Simulation summary

| Formula | Symmetry | Functional | Remark | Result |
|---|---|---|---|---|
| GaZnAgTi | No. 99 | GAM | - | cell volume V 65.74 Å³; number of atoms in the cell 4 |
| La2Ca3 | No. 12 | HISS | - | cell volume V 428.2 Å³; number of atoms in the cell 10 |
| NbZr5C6 | No. 12 | r2SCAN meta-GGA | - | cell volume V (24 atoms) 305.2 Å³ |
| beta-divanadium nitride | No. 162 | r2SCAN meta-GGA | - | cell volume V (9 atoms) 92.97 Å³ |
| YScTe2 | R-3m | r2SCAN meta-GGA | - | cell volume V (hexagonal axes) 328.6 Å³; number of atoms in the cell 12 |
| InAuSb2 | No. 25 | HSE06 hybrid DFT | doubtful: it relaxed to a cell whose proportions differ from the given one's by over 8% | cell volume V 96.59 Å³; number of formula units Z 1 |
| Lu2ScInN | P4/mmm | AM05 | - | cell volume V (Z = 1) 95.08 Å³ |
| ordered ZnS0.6Se0.4 | No. 8 | Stillinger-Weber (force field) | - | cell volume V 421.8 Å³; number of atoms in the cell 20 |
| OsSc4Cl4 | No. 15 | DFT (PBEsol) | - | cell volume V (Z = 4) 762.1 Å³ |
| TiVB2O6 | No. 148 | HSE06 hybrid DFT | - | cell volume V (hexagonal axes) 278.4 Å³; number of atoms in the cell 30; volume per atom 9.280 Å³ |
| SiSn | No. 187 | TPSS | - | cell volume V 110.5 Å³; number of formula units Z 2 |
| Na2SiTe4 | No. 2 | r2SCAN meta-GGA | - | cell volume V 515.3 Å³; number of formula units Z 2 |
| chalcopyrite ZnSnN2 | I-42d | DFT (PBEsol) | - | cell volume V 214.3 Å³; number of atoms in the cell 16 |
| ThSbTe | No. 129 | DFT (PBEsol) | - | cell volume V (6 atoms) 173.6 Å³; volume per atom 28.93 Å³ |
| tantalum digermanide | No. 129 | vdW-DF3-opt2 | - | cell volume V (Z = 2) 101.6 Å³; volume per atom 16.93 Å³ |
| α-tantalum hemicarbide | No. 164 | DFT (PBEsol) | - | cell volume V 40.92 Å³; number of atoms in the cell 3 |